Calculated properties

cubic Er-Re-Pt compound ErRePt$_4$ in F-43m by PET-OMat-S (machine-learned potential) → cell volume 421.9 Å³, number of formula units Z 4, volume per atom 17.58 Å³
triclinic radium lead tin sulfide (Ra$_2$PbSn$_2$S$_5$) in P-1 by r²SCAN+rVV10 → cell volume 579.0 Å³, number of formula units Z 2, volume per atom 28.95 Å³
monoclinic rhodium diarsenide (RhAs$_2$) in P2$_1$/c by r²SCAN+rVV10 → cell volume 207.6 Å³, number of formula units Z 4, volume per atom 17.30 Å³
monoclinic lithium iridate (Li$_2$IrO$_3$) in C2/m by PET-OMat-S (machine-learned potential) → cell volume 317.5 Å³, number of atoms in the cell 24, volume per atom 13.23 Å³
AlSnSe2 in I4/mcm by TM → cell volume (Z = 4) 407.1 Å³
monoclinic titanium niobium sulfide (TiNb$_2$S$_9$) in P2$_1$/m by vdW-DF-cx → cell volume 422.9 Å³, number of atoms in the cell 24, volume per atom 17.62 Å³
tetragonal Ca-Au-Zn-Ga compound Ca$_2$Au$_4$Zn$_3$Ga in P-4m2 by r2SCAN → cell volume 201.6 Å³, number of formula units Z 1
Li4Cr3MoO8 in R-3m by r²SCAN+U → cell volume (hexagonal axes, Z = 3) 438.2 Å³